In2HgSe2 [P-6m2] by r2SCAN+rVV10 -> magnetic moment 0.00 μB per formula unit
V2SSe3 [P-3m1] by GGA-PBE (remark: another spin order may be lower) -> magnetic moment 1.74 μB per formula unit